Calculated properties

When K2LiPbBr5 (space group #36) is calculated with r2SCAN+rVV10, the normalized first moment of the occupied Br 4p projected density of states about the VBM is -1.42 eV.

When KTlSn2Cl6 (space group C2/c) is calculated with r2SCAN+rVV10, the normalized first moment of the occupied Sn 5s projected density of states about the VBM is -4.36 eV, the per-atom electron population of the occupied Sn(5p) states is 1.4, the per-atom electron population of the occupied Cl(3p) states is 5.5 and the normalized first moment of the occupied Cl 3p projected density of states about the VBM is -2.24 eV.

When KPbP (space group P63mc) is calculated with r2SCAN+rVV10, the normalized first moment of the occupied P 3p projected density of states about the VBM is -2.04 eV.

When Cu2ZrSe2S (space group #12) is calculated with r2SCAN, the normalized first moment of the occupied S 3p projected density of states about the VBM is -4.15 eV.